Calculated properties

Pb2HgSnS4 (space group Pmm2)
functional: HSE06
remark: doubtful: it includes the strain energy of another functional's geometry
heat of formation: -0.34 eV atom⁻¹

tetragonal CsRb₃Se₂ (space group P-4m2, tetragonal)
functional: LDA
electron effective mass m*: 0.30 m0

orthorhombic CoCsS₂ (space group Immm, orthorhombic)
functional: PBEsol
volume: 25.8 Å³/atom

tetragonal BeCdP₄PbSn (space group I-4, tetragonal)
functional: PBEsol
heat of formation: -0.04 eV atom⁻¹

orthorhombic CuGeY₂ (space group Amm2, orthorhombic)
functional: RPA on RPBE's orbitals, for r²SCAN's lowest face
surface energy in the random phase approximation: 1.05 J/m^2

YAgSe2 (space group P-421m), holes
functional: r²SCAN+SOC
maximum PF/τ at 300 K with a Seebeck coefficient of at least 100 μV/K in magnitude: 3.0 ×10¹⁰ W/(m K² s)
maximum PF/τ at 600 K with a Seebeck coefficient of at least 100 μV/K in magnitude: 8.9 ×10¹⁰ W/(m K² s)

cubic AgS₈V₄ (space group F-43m, cubic)
functional: r²SCAN
heat of formation: -0.95 eV atom⁻¹

PaOSCl (space group R3m)
functional: r²SCAN shifted to the HSE06 gap+SOC
computed absorption edge offset above E_g: 0.26 eV
direct absorption edge (α = 10 μm⁻¹): 2.92 eV
α_direct at λ = 589 nm: 0.00 per μm
η_max of an ideal 0.5 μm thick solar cell (direct transitions only): 6.9 %

tetragonal Pd₈Sn (space group I4/mmm, tetragonal)
functional: r²SCAN
real permittivity ε′ at 633 nm: -11
imaginary permittivity ε″ at 633 nm: 18

S-doped CoSi₂/Si(001) interface with a half-filled Co plane (S on Si site), 1.69×10¹⁴ cm⁻²
functional: HSE06
remark: another sort of site lies lower; a lone dopant may differ; an idealized interface; the same calculation in r2SCAN failed its lab check
Schottky barrier height change for electrons relative to the clean interface: -0.05 eV

monoclinic CaCl₈Na₂Os (space group P2/m, monoclinic)
functional: r²SCAN+rVV10
net spin moment: 0.00 μB/atom

monoclinic GeSc₂Te₄ (space group C2/m, monoclinic)
functional: r²SCAN
heat of formation: -0.99 eV atom⁻¹